At the r2SCAN+U+rVV10 level, Fe2RuBr8 in C2/m shows a ΔEf of -0.53 eV/atom.

According to r²SCAN, SrIrZn2 in R3m has a ΔEf of -0.34 eV/atom.

According to HSE, EuCuAs in I4_1md (remark: doubtful: it includes the strain energy of another functional's geometry) has a ΔEf of -0.91 eV/atom.

According to HSE, W4Rh in I4/mmm (remark: doubtful: it includes the strain energy of another functional's geometry) has a ΔEf of 0.23 eV/atom.

According to r2SCAN+SOC, D019 Ti3Sn in P6_3/mmc (remark: doubtful: it includes the strain energy of another functional's geometry) has a ΔEf of -0.33 eV/atom.

At the r²SCAN level, Ru2Cu4Si in Cm shows a ΔEf of -0.14 eV/atom.

According to HSE, RbCuF6 in R-3m has a ΔEf of -1.30 eV/atom.

At the r²SCAN level, Nd3Si2O8Cl in Pnma shows a ΔEf of -3.45 eV/atom.

According to HSE, Ta2Co3NiSi4 in C222 (remark: doubtful: the cell isn't fully relaxed) has a ΔEf of -0.44 eV/atom.

According to HSE, Li2ZrN2 in P-3m1 has a ΔEf of -1.22 eV/atom.

According to r²SCAN, VW5Al2 in P-4m2 has a ΔEf of -0.14 eV/atom.

As measured, ZnWO4 (P2/c) has a formation enthalpy of -293 kcal/mol (298 K). According to r²SCAN, ZnWO4 in P2/c has a ΔEf of -2.14 eV/atom.

According to r2SCAN+rVV10, Cu3GaS4 in I-42m has a ΔEf of -0.51 eV/atom.

According to PET-OMat-S (machine-learned potential), BeInAlSe4 in I-4 has a ΔEf of -0.73 eV/atom.

At the r2SCAN+rVV10 level, AgGaTeSe in I212121 shows a ΔEf of -0.40 eV/atom.

At the HSE level, LiAlS2 in R-3m shows a ΔEf of -1.19 eV/atom.